DFT results

We ran r²SCAN on Cs4AuF (Cmcm, no. 63) and found that its cell volume V is 1644 Å³, its number of formula units Z is 4 and its volume per atom is 68.50 Å³. When Cd2InBi (P4/mmm, no. 123) is calculated with r²SCAN+D3(BJ)-ATM, the unit-cell volume (4 atoms) is 102.2 Å³. When Li2MnV3O8 (R3m, no. 160) is calculated with SevenNet-0 (machine-learned potential), the unit cell volume (hexagonal axes) is 456.6 Å³, the number of atoms in the cell is 42 and the volume per atom is 10.87 Å³. We ran rev-vdW-DF2 on Cu2MoTe4 (I-42m, no. 121) and found that its unit cell volume is 383.9 Å³ and its number of atoms in the cell is 14. When NbMo2Se2Te4 (P3m1, no. 156) is calculated with r²SCAN+rVV10, the cell volume V is 226.6 Å³ and the number of formula units Z is 1. We ran r²SCAN on RaPt (P6_3/mmc, no. 194) and found that its unit cell volume is 130.0 Å³, its number of atoms in the cell is 4 and its volume per atom is 32.50 Å³. When MnBeSe2 (P-4m2, no. 115) is calculated with SevenNet-l3i5 (machine-learned potential), the unit cell volume (4 atoms) is 86.83 Å³ and the volume per atom is 21.71 Å³. When germanium telluride (Pnma, no. 62) is calculated with r²SCAN+rVV10, the unit cell volume (8 atoms) is 226.7 Å³. When MoZn3 (Pm-3m, no. 221) is calculated with PBEsol, the volume of the unit cell is 55.26 Å³ and the number of atoms in the cell is 4. When RbInS2 (C2/c, no. 15) is calculated with HSE06, the unit cell volume (Z = 16) is 1949 Å³ and the volume per atom is 30.46 Å³. We ran r²SCAN+U on La2CoPdO6 (R-3, no. 148) and found that its unit cell volume (hexagonal axes, 30 atoms) is 370.5 Å³ and its volume per atom is 12.35 Å³. We ran r²SCAN+D3(BJ) on silicon tetrafluoride (I-43m, no. 217) (remark: doubtful: two programs disagree under rVV10) and found that its unit-cell volume (Z = 2) is 148.2 Å³. We ran PET-OMat-S (machine-learned potential) on Ag2HgGeS2Te2 (Fmm2, no. 42) and found that its unit cell volume (Z = 4) is 912.2 Å³. When UOs (P6_3/mmc, no. 194) is calculated with r²SCAN, the conventional cell volume is 231.5 Å³ and the number of atoms in the cell is 12. We ran MACE-MPA-0 (machine-learned potential) on copper (Fm-3m, no. 225) and found that its unit-cell volume is 48.22 Å³ and its number of atoms in the cell is 4. When PtCu3Al8 (C222, no. 21) is calculated with PET-OMat-S (machine-learned potential), the conventional cell volume (24 atoms) is 368.4 Å³. We ran PBEsol on Rb8SeSTe2 (P2/m, no. 10) and found that its conventional cell volume is 535.7 Å³ and its number of atoms in the cell is 12. When Ag9Sn5 (P3m1, no. 156) is calculated with PBEsol, the unit cell volume is 281.9 Å³, the number of formula units Z is 1 and the volume per atom is 20.13 Å³. When CdSc2Zr (P4/mmm, no. 123) is calculated with PBEsol, the volume of the conventional unit cell is 87.30 Å³ and the number of formula units Z is 1. We ran r²SCAN+U on Li6Mn7O16 (C2/m, no. 12) and found that its cell volume V is 578.8 Å³ and its number of atoms in the cell is 58. We ran r²SCAN on HoCuSi (P6_3/mmc, no. 194) and found that its unit-cell volume (Z = 2) is 109.0 Å³. When Zr2Zn (C2/m) is calculated with PBEsol, the conventional cell volume is 118.2 Å³ and the number of atoms in the cell is 6. When BaSr3Hg4In4 (Pm, no. 6) is calculated with PET-OMat-S (machine-learned potential), the volume of the unit cell (12 atoms) is 368.4 Å³. When Li2TlICl2 (I-42m, no. 121) is calculated with PBEsol, the volume of the conventional unit cell is 621.1 Å³ and the number of atoms in the cell is 24.